Computed values

| Compound | Space group | Case | Functional | Remark | Result |
|---|---|---|---|---|---|
| CsRb2MnO4 | I-4 | - | mBJ | - | magnetic moment 0.2 μB per atom |
| junction between β-Al₀.₇₅In₀.₂₅GaO₃ and β-Al₀.₅In₀.₅GaO₃ grown on β-Al₀.₇₅In₀.₂₅GaO₃(010) | - | - | a dielectric-dependent hybrid + spin-orbit coupling | - | CBO (second layer relative to the first layer) -0.636 eV; calculated E_g(first layer) 5.548 eV; calculated E_g(second layer) 4.700 eV |
| Ag4 Ba1 Sb2 | #136 | 121Sb Mössbauer resonance | r²SCAN | - | δ(Sb) relative to InSb 0.65 mm/s; antimony nuclear quadrupole coupling e²Qq 12.91 mm/s; electric field gradient V_zz at Sb -29.4 ×10²¹ V/m²; (V_xx − V_yy)/V_zz at the Sb site 0.58 |
| ε-Cu₃Sn | #59 | - | r²SCAN | - | C11 209 GPa; C12 97.6 GPa; C13 109 GPa; C22 176 GPa; C23 92.3 GPa; C33 151 GPa |
| C₈H₁₄N₂O₉Sr | #15 | - | r2SCAN+rVV10 | - | m_e* (DOS) 14 mₑ; N_c at 300 K 1.3e+21 per cm³; energy separation to the next conduction band 0.00 eV; hole effective mass m_p* 3.6 mₑ; density of states effective mass of holes 3.3 mₑ; effective density of states at the valence band edge at 300 K 1.5e+20 per cm³ |
| Au(110)/Sb₂Se₃(100) interface | - | - | r2SCAN+rVV10 with HSE06 band edges | this method failed a lab check: a barrier's change between two metals on one substrate | electron Schottky barrier 0.388 eV; hole Schottky barrier 0.953 eV |
| Al1 Ru5 Ti4 | #123 | - | PBEsol | without LO-TO splitting | highest Γ-point phonon frequency 390 cm^-1 |
| Cu3 Ga1 | #59 | - | optB88-vdW | - | density of states within about 0.4 eV of the Fermi energy 0.289 states/eV per atom |
| C2 V3 | #167 | - | r²SCAN | - | formation energy -0.6 eV atom⁻¹ |
| As₃₈Se₆₂ glass | - | - | r2SCAN+rVV10 | a learned potential made the glass | average Z*(As) 1.78 e; average Z*(Se) -1.09 e |
| Ir1 Ni5 Ta1 Ti1 | #25 | ε_biax = -1.5% in the (010) plane | r²SCAN | - | strain-induced change in total energy 7.031 meV per atom; half-trace of the in-plane stress tensor (compression negative) -6.277 GPa |
| Cu2 Ga2 S1 Te3 | #5 | F_Te, 2a (0, 0.73, 0), allowed μ_i giving the lowest defect ΔH_f | r2SCAN+rVV10 with HSE06 band edges | - | defect formation energy at the valence band maximum (q = +1) 1.24 eV; defect formation energy at the valence band maximum (q = 0) 2.48 eV; defect formation energy at the valence band maximum (q = -1) 2.75 eV |
| Ca3 S2 Te1 | #164 | for T = 600 K | r2SCAN+rVV10 | - | ω at 50% κ_ph accumulation (100 nm grains) 89 cm^-1; ω at 90% κ_ph accumulation (100 nm grains) 186 cm^-1 |
| Al1 Ir2 La2 Mg1 | #72 | - | r²SCAN | metallic, and in good metals electrons carry most of the heat | bulk-to-shear modulus ratio 3.62; P-wave velocity V_P 3.52 km/s; S-wave velocity V_S 1.58 km/s; average elastic wave velocity v_m 1.78 km/s; θ_D 189 K; κ_L,min 0.47 W/m·K |
| Ge2 Te3 | #12 | - | r2SCAN+D4 | - | sliding energy barrier 2.78 meV Å⁻² |
| Na1 O8 Sb1 W2 | #1 | - | r²SCAN | - | magnetic moment 0.0 μB per atom |
| Ag1 Ga1 Mg4 | #12 | - | r²SCAN | - | density of states at the Fermi level 0.32 per eV per atom |
| Ca5 Mg1 S6 | #12 | - | r2SCAN + spin-orbit coupling | - | depth of the split-off band below the valence-band maximum 0.090 eV; SOC-induced valence-band spin splitting 0.00 meV; linear spin-splitting coefficient for holes 0.00 eV Å; conduction-band spin splitting 0.00 meV; CB spin-splitting coefficient α 0.00 eV Å |
| Ca1 O3 Po1 | #33 | - | r²SCAN | - | bulk modulus 68 GPa |
| Ca1 Pt1 Sb1 | #62 | - | r²SCAN | - | dω_max/dP 4.7 cm-1/GPa; mode Grüneisen parameter γ(ω_max) 1.97; lowest mode Grüneisen parameter γ_i, excluding modes below 50 cm-1 0.9; bulk modulus (K) 89 GPa |
| Am4 O12 Zr3 | #2 | - | r²SCAN | - | magnitude of the Am spin magnetic moment with spin-orbit coupling 5.15 μB |
| In1 O7 P2 Rb1 | #14 | - | r²SCAN | - | phonon cut-off frequency ν_max 1265 cm^-1; frequency of the highest longitudinal optical (LO) mode at the Γ point 1265 cm^-1; centroid of the phonon DOS 466 cm^-1; Debye temperature Θ_D based on the mean phonon frequency ⟨ω⟩ 893 K; width of the largest phonon bandgap 146 cm^-1; energy of zero-point lattice vibrations 86.6 meV per atom |
| Au2 Cu2 Ni1 | #12 | - | r²SCAN | - | absorptive part of the interband relative permittivity at 3 eV 9.4; absorptive part of the interband relative permittivity at 5 eV 5.1 |
| Al1 Ca1 Cu2 Si1 | #44 | - | r²SCAN | - | absorptive part of the interband relative permittivity at 0.5 eV 24; absorptive part of the interband relative permittivity at 0.75 eV 17; absorptive part of the interband relative permittivity at 1 eV 11; absorptive part of the interband relative permittivity at 1.25 eV 12; absorptive part of the interband relative permittivity at 1.5 eV 18; absorptive part of the interband relative permittivity at 2 eV 14 |
| YSc(BO3)2 | R-3 | ion: H, by: interstitial, directions: 3 | a search for hops corrected in HSE06 (with a learned potential, which alone relaxed some or all structures) | - | HSE06 3D percolation barrier for interstitial H migration 1.05 eV |
| CH₃NdO₇S | #78 | - | r2SCAN+rVV10 shifted to the HSE06 gap | - | refractive index perpendicular to the c axis at 589 nm 1.68; refractive index at 589 nm for light polarized along c 1.66 |
| Au6 Ba2 Cu1 Ge1 | #166 | - | r²SCAN | - | reflectance at a wavelength of 450 nm 50 %; reflectance at a wavelength of 550 nm 47 %; reflectance at a wavelength of 633 nm 51 %; reflectance at a wavelength of 650 nm 53 % |
| Ba2 Ge1 O4 | #14 | - | r²SCAN | doubtful | directionally averaged hole effective mass (harmonic mean) 2.481 mₑ |
| NbNi12Sb3 | P4/mmm | - | the RPA on the bulk modulus (on r2SCAN's orbitals) | - | RPA bulk modulus 181 GPa |
| La3Pt2Al4 | C2/m | - | r²SCAN | - | hyperbolic bandwidth 0.00 eV; average interband ε₂ between 800 and 2500 nm 40 |
| Al10 Be1 O16 | #160 | - | r²SCAN | - | formation energy -3.3 eV atom⁻¹ |
| Rb3SbAt | C2/m | - | r2SCAN+rVV10 | - | 6p-projected electron count per At site in the occupied bands 5.7; normalized first moment of the occupied At 6p projected density of states about the VBM -3.82 eV |